First-principles data

| Formula | Space group | Functional | Remark | Result |
|---|---|---|---|---|
| Hf2Co2Ag | P4/mbm | DFT (r2SCAN) | - | conventional cell volume (Z = 2) 162.2 Å³ |
| A15 V3Si | Pm-3n | DFT (PBEsol) | - | cell volume (8 atoms) 100.5 Å³ |
| monoclinic Ca2LaBiO6 | C2/m, monoclinic | r2SCAN+D3(BJ)-ATM | - | conventional cell volume (Z = 2) 301.1 Å³; volume per atom 15.05 Å³ |
| monoclinic EuHPO4 | P2_1/m, monoclinic | r2SCAN+rVV10 | - | cell volume V (14 atoms) 165.9 Å³ |
| trigonal BaHfNb2O8 | P-3m1, trigonal | DFT (PBEsol) | - | volume of the conventional unit cell 212.7 Å³; number of atoms in the cell 12; volume per atom 17.72 Å³ |
| HgZn3O4 | Pm | DFT (r2SCAN) | - | cell volume (8 atoms) 104.4 Å³; volume per atom 13.05 Å³ |
| monoclinic ReAu3Cu | C2/c, monoclinic | hybrid DFT (HSE06) | doubtful | unit cell volume 324.3 Å³; number of formula units Z 4; volume per atom 16.22 Å³ |
| Cs2CdSn3Se8 | P212121 | BEEF-vdW | - | unit cell volume (Z = 4) 2137 Å³ |
| Ti8Sn | Cmcm | r2SCAN+rVV10 | - | unit cell volume 632.9 Å³; number of atoms in the cell 36; volume per atom 17.58 Å³ |
| tetragonal SrNiAlGe2 | I4mm, tetragonal | DFT (r2SCAN) | - | unit cell volume (10 atoms) 191.2 Å³ |
| trigonal AsTe2 | P-3m1, trigonal | MACE-MPA-0 (machine-learned potential) | - | unit cell volume 86.42 Å³; number of formula units Z 1 |
| SrCu(SeO3)2 | C2/c | r2SCAN+U | - | volume of the unit cell 613.6 Å³; number of atoms in the cell 40 |
| tetragonal Hg4AgAl3 | P4/mmm, tetragonal | DFT (r2SCAN) | - | cell volume V (Z = 1) 158.9 Å³ |
| monoclinic HfGeTi2O8 | P2, monoclinic | CHGNet 0.3.0+D3(BJ) (machine-learned potential) | - | volume of the unit cell 143.0 Å³; number of formula units Z 1 |
| trigonal Pd2Mg3 | P-3m1, trigonal | DFT (r2SCAN) | - | unit cell volume 93.30 Å³; number of formula units Z 1 |
| B19 TiPd | Pmma, orthorhombic | DFT-LDA | - | cell volume (4 atoms) 58.61 Å³ |
| half-Heusler LiMgP | - | DFT (PBEsol) | - | unit cell volume 212.6 Å³; number of formula units Z 4 |
| rhombohedral TiTaCN | R3m, rhombohedral | DFT (r2SCAN) | - | unit cell volume (hexagonal axes) 124.8 Å³; number of formula units Z 3 |
| monoclinic ordered Sn0.5Si0.5O2 | Cc, monoclinic | MACE-MPA-0 (machine-learned potential) | - | volume of the conventional unit cell 444.5 Å³; number of atoms in the cell 24 |
| rhombohedral Sn3SbO4F3 | R3, rhombohedral | DFT (PBEsol) | - | unit cell volume (hexagonal axes) 586.5 Å³; number of atoms in the cell 33 |
| monoclinic C26H16O2 | P2/c, monoclinic | r2SCAN+D3(BJ) | - | unit cell volume (88 atoms) 819.4 Å³; volume per atom 9.311 Å³ |
| rhombohedral KSrSCl | R3m, rhombohedral | DFT (r2SCAN) | - | unit cell volume (hexagonal axes, Z = 3) 360.2 Å³ |
| ZrSn2O6 | P-31m | DFT (r2SCAN) | - | volume of the conventional unit cell 110.0 Å³; number of formula units Z 1 |
| monoclinic ZrTi3Si4O16 | C2, monoclinic | MACE-MPA-0+D3(BJ) (machine-learned potential) | - | conventional cell volume 441.2 Å³; number of atoms in the cell 48; volume per atom 9.192 Å³ |
| MgZnPBr | Pna21 | hybrid DFT (HSE06) | - | unit cell volume 465.4 Å³; number of formula units Z 4 |
| LiBC | P-6m2 | DFT (PBE) | - | cell volume 23.19 Å³; number of formula units Z 1 |
| tetragonal Rh3Si | I4/mcm, tetragonal | DFT (r2SCAN) | - | cell volume 213.3 Å³; number of atoms in the cell 16; volume per atom 13.33 Å³ |
| orthorhombic calcium carbonate | Cmcm, orthorhombic | DFT (r2SCAN) | - | unit-cell volume (20 atoms) 291.4 Å³ |
| tetragonal CsRbMg2Bi2 | P4mm, tetragonal | MACE-MPA-0 (machine-learned potential) | - | unit cell volume 230.6 Å³; number of formula units Z 1 |
| monoclinic Mg2ZrAgAuGa2 | P2/m, monoclinic | DFT (PBEsol) | - | volume of the unit cell (14 atoms) 261.1 Å³ |
| trigonal BaMg2AsBi | P3m1, trigonal | hybrid DFT (HSE06) | - | cell volume 151.8 Å³; number of atoms in the cell 5 |
| cubic CaTiIrIn | F-43m, cubic | DFT (r2SCAN) | - | cell volume V 292.5 Å³; number of atoms in the cell 16 |